[MS1] Cd4Br5Cl3 in Pm (remark: doubtful: it includes the strain energy of another functional's geometry): ΔH_mix relative to CdBr2 (R-3m) and CdCl2 (R-3m) = 2.028 meV atom⁻¹